First-principles data

CdIn2PbAs4 (space group I-42m) by r2SCAN+rVV10 -> unit cell volume (16 atoms) 461.1 Å³
rhombohedral gallium monophosphide (space group R-3m) by PBEsol -> conventional cell volume (hexagonal axes) 248.0 Å³, number of atoms in the cell 12, volume per atom 20.66 Å³
orthorhombic LuRh5Zn4 (space group Cmmm) by r2SCAN -> volume of the unit cell (Z = 2) 285.6 Å³, volume per atom 14.28 Å³
monoclinic Cd4SSeTe2 (space group Cm) by PBEsol -> conventional cell volume 483.2 Å³, number of atoms in the cell 16, volume per atom 30.20 Å³
tetragonal Hf2ZrTaN (space group P4/mmm) by r2SCAN -> unit cell volume 88.60 Å³, number of atoms in the cell 5, volume per atom 17.72 Å³
berndtite (stannic sulfide) (space group P-3m1) by PET-MAD-S 1.6+D3(BJ) (machine-learned potential) -> conventional cell volume (Z = 1) 68.67 Å³, volume per atom 22.89 Å³
cubic Rb2LiMoF6 (space group Fm-3m) by MS0 -> cell volume (40 atoms) 584.4 Å³, volume per atom 14.61 Å³
tetragonal MgNbN2 (space group I41/amd) by r2SCAN -> cell volume (Z = 4) 163.8 Å³
tetragonal AlGaSe5 (space group I-4) by AM05 -> volume of the conventional unit cell (Z = 2) 344.9 Å³
tetragonal CaZrV2O8 (space group I-4m2) by BEEF-vdW -> unit cell volume (24 atoms) 314.2 Å³
tetragonal potassium monouranate (space group I4/mmm) by PBEsol -> cell volume (14 atoms) 245.6 Å³, volume per atom 17.54 Å³
orthorhombic ZrHf3C4 (space group Cmmm) by PBEsol -> unit cell volume 197.6 Å³, number of formula units Z 2